Simulation summary

Calculations on CrMn₅O₈ (space group C2/m, #12) (600 K) with r²SCAN+U yield a cubic forces at classical thermal displacements percent of harmonic of 23, a four phonon percent of heat carrying phonons scattering of 7 and a tunnelling percent of conductivity of 11.
Calculations on Hg₂Au₂YMg (space group P-3m1, #164) with DFT-HSE06 yield a volume of 21.5 Å³ per atom.
With DFT-r2SCAN, we obtain for BaPdAgSn2 (space group P4/nmm) a reflectance (450 nm) of 35 %, a reflectance (550 nm) of 61 %, a reflectance (633 nm) of 64 % and a reflectance (650 nm) of 64 %.
With r²SCAN+rVV10, we obtain for MgTiO₃ (01-12) deposited on AlN (11-20) a work of separation of 3.22 J/m², a shortest distance across of 1.79 Å and an interface dipole of -0.53 eV.
With r²SCAN+U, we obtain for WZn₂O₄ (space group C2/c, #15) (300 K) a cubic forces at classical thermal displacements percent of harmonic of 15, a four phonon percent of heat carrying phonons scattering of 24 and a tunnelling percent of conductivity of 22.
Calculations on Ti₁₇O₂₄N₆ (space group C2, #5) with r²SCAN+U yield a shear modulus of 80.1 GPa, a Young's modulus of 209 GPa, a Poisson ratio of 0.31, a density of 3.89 g/cm³, a hydrostatic bulk modulus of 177 GPa and a universal anisotropy index of 0.32.
With DFT-r2SCAN, we obtain for ZrAg on Ga2AsP(001) an interface energy of -1.28 J/m².
With DFT-r2SCAN, we obtain for YbKCs₂F₆ (space group Fm-3m, #225) a distance to the next valence band of its spin of 0.00 eV and a distance to the valence top of the other spin of 0.96 eV.
With DFT-r2SCAN, we obtain for ScLa₄ (space group I4/mmm, #139) a reflectance (450 nm) of 67 %, a reflectance (550 nm) of 64 %, a reflectance (633 nm) of 66 % and a reflectance (650 nm) of 67 %.
With DFT-HSE06, we obtain for MgRuPdIn (space group F-43m) (-2.4% biaxial strain in the (111) plane) a density of states within about 0.2 eV of the Fermi level of 0.300 states/eV per atom, a mean Fermi velocity of 7.773 10⁵ m/s, an energy relative to the unstrained cell of 18.50 meV/atom and a mean in-plane stress, positive in tension of -7.942 GPa.
With DFT-r2SCAN, we obtain for Zn₅Au₂Pd₂ (space group P-1, #2) a field gradient's asymmetry (Pd) of 0.98, a quadrupole coupling size (Pd) of 22.3 MHz and a highest NQR line (Pd) of 5.91 MHz.
Calculations on WP4O12 (space group C2/c) with r²SCAN+U yield an elastic constant (C46) of 0.3 GPa.
With r²SCAN with HSE06 band edges, we obtain for the point defect O_P in RhSbP (space group P2₁/c, #14) a zero phonon line (hole capture at charge 0) of 0.43 eV, a relaxation energy (hole capture at charge 0) of 0.14 eV, a mean phonon energy (hole capture at charge 0) of 26 meV, a lower bound on the Huang Rhys factor (hole capture at charge 0) of 5.4, a classical barrier to nonradiative capture (hole capture at charge 0) of 0.15 eV and an emission peak if radiative (hole capture at charge 0) of 0.29 eV.
Calculations on La₃BO₃S₃ (space group P-1, #2) with DFT-r2SCAN yield a field gradient Vzz (B) of 2.68 ×10²¹ V/m², a field gradient's asymmetry (B) of 0.02, a quadrupole coupling size (B) of 2.63 MHz and a highest NQR line (B) of 1.31 MHz.
Calculations on PdRh₂Si₂ (space group P4/mbm, #127) with DFT-r2SCAN yield a nearest neighbours (Rh–Si) of 2.44 Å and a nearest neighbours (Pd–Si) of 2.63 Å.
With DFT-r2SCAN, we obtain for Hf4Ir3Cu (space group Pmm2) an electrons per atom (filled shells, Hf 5d) of 3.0, a band centre from the Fermi level (filled shells, Hf 5d) of -2.85 eV, an electrons per atom (filled shells, Ir 5d) of 7.9, a band centre from the Fermi level (filled shells, Ir 5d) of -3.30 eV, an electrons per atom (filled shells, Cu 3d) of 9.6 and a band centre from the Fermi level (filled shells, Cu 3d) of -3.60 eV.